First-principles data

rock-salt TiN (Fm-3m) was studied in PBE, where its conventional cell volume (Z = 4) equals 76.56 Å³ and its volume per atom equals 9.570 Å³.
Within MS1, MgZnSn2As4 (I-4, no. 82) is found to have a conventional cell volume of 427.7 Å³ and a number of atoms in the cell of 16.
Within r2SCAN, ZnMoN2 (P63mc) is found to have a conventional cell volume of 84.00 Å³ and a number of atoms in the cell of 8.
3R-MoS2 (R3m) was studied in optB88-vdW, where its conventional cell volume (hexagonal axes) equals 164.2 Å³ and its number of atoms in the cell equals 9.
Within MACE-MPA-0 (machine-learned potential), HfTiO4 (hafnium titanate) (P2_1/m, no. 11) is found to have a conventional cell volume (12 atoms) of 132.5 Å³ and a volume per atom of 11.04 Å³.
BaSe2O (P-42_1m, no. 113) was studied in PBEsol, where its conventional cell volume equals 196.9 Å³, its number of atoms in the cell equals 8 and its volume per atom equals 24.62 Å³.
cubic Laves phase YIr2 was studied in PBEsol, where its conventional cell volume (24 atoms) equals 420.7 Å³.
Within r2SCAN+rVV10, Cs2Co3Sb3 (P63/mcm) is found to have a conventional cell volume of 525.1 Å³, a number of formula units Z of 2 and a volume per atom of 32.82 Å³.
Ca2In (Cmcm, no. 63) was studied in PBEsol (remark: doubtful: the cell's symmetry or starting geometry may have kept it from a lower structure), where its conventional cell volume equals 378.6 Å³ and its number of atoms in the cell equals 12.
Ta2Co3Ni (R-3m, no. 166) was studied in r2SCAN, where its conventional cell volume (hexagonal axes, 18 atoms) equals 230.9 Å³.
Within r2SCAN, Sr4Ga3Al3O13 (P-43n) is found to have a conventional cell volume (46 atoms) of 770.0 Å³.
Within PBE, TaSi2CGe2 (P3m1, no. 156) is found to have a conventional cell volume (6 atoms) of 102.3 Å³.